Computed values

1. amorphous Al68Hf27La5 oxide: r²SCAN+rVV10 (remark: a learned potential made the glass) density 5.49 g/cm³
2. Ga2N (R3m): r²SCAN density 6.23 g/cm³, E_hull (compound itself excluded from the hull) 81 meV per atom, cohesive energy Ec 3.84 eV/atom, electronic DOS g(EF) 0.11 per eV per atom
3. Bi3SbSe6 (R3m): r²SCAN+rVV10 density 7.09 g/cm³, E_hull (compound itself excluded from the hull) 8 meV per atom, cohesive energy Ec 3.06 eV/atom
4. Mn3Ga4 (C2/m): r²SCAN density 6.78 g/cm³, E_hull (compound itself excluded from the hull) 65 meV per atom, cohesive energy Ec 3.15 eV/atom, electronic DOS g(EF) 0.41 per eV per atom
5. Rb3VF6 (C2/m): r²SCAN+U density 3.78 g/cm³
6. Sb4As2Se3 (P-3m1): r²SCAN+rVV10 density 5.96 g/cm³, E_hull (compound itself excluded from the hull) 24 meV per atom, cohesive energy Ec 2.97 eV/atom, electronic DOS g(EF) 0.08 per eV per atom
7. Te2S5 (P2/c): r²SCAN+rVV10 density 3.54 g/cm³, E_hull (compound itself excluded from the hull) 59 meV per atom, cohesive energy Ec 2.85 eV/atom
8. bixbyite Dy2O3, non-spin-polarized: r²SCAN+U density 8.33 g/cm³; vs experiment: Dy2O3 (Ia-3): density = 8.1 g/cm³ (X-ray density)
9. amorphous silicon boron zinc oxide (B/(Si+B+Zn) = 0.25, Zn/(Si+B+Zn) = 0.24): r²SCAN+rVV10 (remark: a learned potential made the glass) density 2.687 g/cm³, Young modulus 49.198 GPa, average cation coordination number 3.696, mean bond length 1.653 Å, formation energy -2.590 eV/atom
10. La4Ir6O19 (I23): r²SCAN density 8.98 g/cm³, E_hull (compound itself excluded from the hull) 19 meV per atom, cohesive energy Ec 5.78 eV/atom
11. amorphous Zr68Hf16Y16 oxide: r²SCAN+rVV10 (remark: a learned potential made the glass) density 6.11 g/cm³
12. GaHfSbO6 (P321): r²SCAN+rVV10 density 7.76 g/cm³, E_hull (compound itself excluded from the hull) 15 meV per atom, cohesive energy Ec 5.81 eV/atom
13. TmCuMgS3 (R3m): r²SCAN+rVV10 density 4.80 g/cm³, E_hull (compound itself excluded from the hull) 36 meV per atom
14. Zr3WN4 (Pm-3m): r²SCAN density 9.25 g/cm³, cohesive energy Ec 6.91 eV/atom, electronic DOS g(EF) 0.43 per eV per atom
15. RuSF2 (P21/c): r²SCAN+rVV10 density 5.19 g/cm³, E_hull (compound itself excluded from the hull) 54 meV per atom, cohesive energy Ec 4.33 eV/atom, electronic DOS g(EF) 0.19 per eV per atom
16. W2SeS3 (P-6m2): r²SCAN+D4 density 7.98 g/cm³, E_hull (compound itself excluded from the hull) 10 meV per atom